DFT results

Within r²SCAN, the copper rhodium selenide Cu3Rh3Se8 in R-3m is found to have a real permittivity ε′ at 633 nm of 6.4 and an Im(ε) at 633 nm of 13. CsCr(PO4)2 in C2/m was studied in r2SCAN+U, where its current spin polarization equals 100 %. The 57Fe nuclear gamma resonance (NGR) spectrum of Ti2Fe2Co2GaAl in P-4m2 was studied in r²SCAN, where its Fe IS vs. α-Fe equals 0.10 mm/s, its Fe quadrupole splitting equals 0.00 mm/s, its electric field gradient Vzz at Fe equals 0.009 ×10²¹ V/m² and its ηQ(Fe) equals 0.89. molybdenum trisulfide (MoS3) in Pnma was studied in rev-vdW-DF2, where its calculated minimum direct energy gap equals 0.934 eV. Within r²SCAN, CaYPd in C2/m is found to have a K0 of 48 GPa. BaIr2Zn3 in Cmcm was studied in r²SCAN, where its DOS at EF equals 0.55 per eV per atom. AgF2H in P6_3/mmc (sheared by +3% between the [1-100] and [0001] axes) was studied in GGA-PBEsol, where its frequency of the lowest Γ-point optical mode (negative values denote imaginary frequencies) equals 24.30 1/cm, its ⟨ε∞⟩ equals 2.482 and its mean long-wavelength refractive index equals 1.575. Within HSE, Ga-site Al paired with Ga-site Fe in monoclinic gallium(III) oxide is found to have a complex binding energy for Fermi level at the host's own trapped hole's level (positive = bound) of 0.01 eV, a complex binding energy for EF = Ev + Eg/2 (positive = bound) of 0.02 eV, a complex binding energy for n-type limit, EF = Ec (positive = bound) of 0.04 eV and a complex binding energy for neutral pair from neutral constituents (positive = bound) of 0.02 eV. Within r2SCAN+rVV10, the cesium nickel telluride Cs2Ni3Te4 in Fmmm is found to have a minimum Ni–Te interatomic distance of 2.50 Å and a minimum Cs–Te interatomic distance of 3.83 Å. ZrFePt6 in P4/mmm was studied in r²SCAN, where its DOS at the Fermi level (SOC included) equals 0.51 per eV per atom and its E_coh (SOC) equals 5.81 eV atom⁻¹. LiAc3Mn2O9 in P-3m1 was studied in r2SCAN+U, where its absolute local spin moment on Mn including SOC equals 2.51 μ_B. Ca8RhAu2 in C2/m was studied in r²SCAN, where its average Bader charge of Ca equals 1.04 e, its average Bader charge of Rh equals -2.86 e and its average Bader charge of Au equals -2.59 e. Within HSE, CdMgZn3STe4 in Cm is found to have a calculated bandgap of 2.07 eV. the gallium chromium hafnium selenide GaCr3HfSe8 in R3m was studied in r²SCAN, where its elastic tensor component C11 equals 104 GPa, its elastic tensor component C12 equals 36.0 GPa, its elastic tensor component C13 equals 30.8 GPa, its elastic tensor component C33 equals 103 GPa, its elastic tensor component C44 equals 27.8 GPa and its elastic tensor component C14 equals 6.1 GPa. Within HSE06 + SOC, free holes in spinel magnesium scandium selenide in Fd-3m is found to have an absolute Seebeck coefficient S(T = 600 K) at doping level N = 1e+18 cm⁻³ of 599 μV/K, an absolute Seebeck coefficient S(T = 600 K) at doping level N = 1e+19 cm⁻³ of 401 μV/K, an absolute Seebeck coefficient S(T = 600 K) at doping level N = 1e+20 cm⁻³ of 212 μV/K and an absolute Seebeck coefficient S(T = 600 K) at doping level N = 1e+21 cm⁻³ of 73 μV/K. CaTiPt6 intermetallic in P4/mmm was studied in PET-OMat-S (machine-learned potential), where its formation energy equals -0.75 eV atom⁻¹. Within r2SCAN + SOC, electrons in NaBN2H6 in P21/c is found to have a maximum power factor divided by relaxation time at room temperature of 9.7 ×10¹⁰ W/(m K² s), a maximum power factor divided by relaxation time at 600 K of 22 ×10¹⁰ W/(m K² s) and a maximum power factor divided by relaxation time at 900 K of 31 ×10¹⁰ W/(m K² s). Within r²SCAN, Al2SiO4F2 in P42/mnm (temperature: 300, grain: 20) is found to have a largest principal value of the r2SCAN BTE lattice thermal conductivity tensor at room temperature of 25.31 W/(m·K), a κL (avg., isotopically pure, 300 K, r2SCAN-BTE) of 24.71 W/(m·K), a proportion of heat-carrying phonon scattering due to four-phonon interactions in an r2SCAN BTE calculation at room temperature of 5.4 %, a phonon MFP at 50% of cumulative κL at room temperature from the Boltzmann transport equation with r2SCAN of 26.8 nm, an a-axis lattice thermal conductivity at room temperature (r2SCAN, phonon BTE) of 25.31 W/(m·K) and a phonon thermal conductivity along b at room temperature from r²SCAN Boltzmann transport calculations of 25.31 W/(m·K). In experiments on Al2SiO4F2 (topaz, Pnma), the thermal conductivity is 23.4 W/(m K) (273 K, natural mineral). A neutral Mg-on-Pb antisite (next to 3 S and 3 Se) in Mg2Pb3S4Se in C2/m (30-atom cell, from the pure elements) was studied in PBEsol+D3(BJ) (remark: doubtful: it includes the strain energy of another functional's geometry), where its ΔEf equals -1.25 eV. Within r²SCAN, the potassium sodium mercury selenide KNaHgSe2 in P2/c is found to have a r²SCAN bandgap excluding SOC of 2.08 eV. Within r2SCAN+D3(BJ), a 2D sheet of HfSHBr in R3m (layer count 1) is found to have an energy of cleavage of 0.39 J m⁻². Within r²SCAN, La3FeZn intermetallic in C2/m is found to have a modulus of rigidity (G) of 11.8 GPa, an elastic modulus of 31.4 GPa, a Poisson's ratio (μ) of 0.34, a theoretical density of 6.30 g/cm3, a bulk modulus of 31.2 GPa and a universal anisotropy factor AU of 0.56. K2FeMo2O8·2H2O in P-1 was studied in r2SCAN+U shifted to the HSE06 gap, where its long-wavelength refractive index equals 1.83, its electronic dielectric constant equals 3.36, its RI at 589 nm equals 1.88, its zero-frequency electronic birefringence Δn(0) equals 0.072, its 589 nm birefringence equals 0.097 and its Abbe number equals 21. Within r²SCAN, Ba3Pd4Zn2 intermetallic in C2/m is found to have an interband imaginary permittivity ε″ at 3 eV of 8.9 and an interband imaginary permittivity ε″ at 5 eV of 4.3. Within r²SCAN, EuIn intermetallic in P4/mmm is found to have a normalized volume derivative of the magnetic moment, (V/M)(dM/dV) of 0.02 and a bulk modulus of 37.0 GPa. Within mBEEF, magnesium sulfide (MgS) in P4_2/mnm is found to have a calculated bandgap of 4.61 eV. the potassium thallium chloride KTl3Cl4 in Cmmm was studied in r2SCAN+rVV10, where its atomic volume equals 31.8 Å^3/atom. BaPdSn2 intermetallic in R-3m was studied in r²SCAN, where its bare conduction-electron plasma energy Ep equals 3.97 eV, its lowest of the three principal unscreened plasma energies equals 2.78 eV, its lowest bulk plasmon energy equals 11.21 eV, its solar-weighted absorptance of an optically thick sample equals 53 %, its fraction of daylight transmitted by a 10-nm-thick film equals 40 % and its bandwidth of hyperbolic dispersion equals 0.00 eV. the lutetium aluminum nitride LuAl2N3 in Imm2 was studied in r²SCAN, where its formation energy equals -1.56 eV atom⁻¹. Within r²SCAN, MgBeGeB5 in Cmce is found to have a theoretical density of 3.34 g/cm3, a decomposition energy ΔEd (compound minus competing phases) of 87 meV atom⁻¹ and a cohesion energy of 5.11 eV atom⁻¹. Within r²SCAN, Ca6MgGa intermetallic in I4/mmm is found to have an atomic volume of 34.9 Å^3/atom. TiWCoPt intermetallic in Pmmm was studied in GGA-PBEsol, where its density of states within about 0.4 eV of the Fermi energy equals 0.867 states/eV per atom.